Calculated properties

| crystal | space group | functional | result |
|---|---|---|---|
| LiLa2Pt4Ge3 | P-4m2 | DFT (r2SCAN) | absolute value of the nuclear quadrupole coupling constant of lanthanum 27.3 MHz; maximum lanthanum nuclear quadrupole resonance (NQR) frequency 5.84 MHz |
| TiOF | No. 10 | r2SCAN+U | absolute value of the nuclear quadrupole coupling constant of oxygen 2.18 MHz; maximum oxygen nuclear quadrupole resonance (NQR) frequency 0.654 MHz; zz component of the F electric-field-gradient tensor in its principal axis system 9.01 ×10²¹ V/m²; (V_xx − V_yy)/V_zz at the F site 0.14 |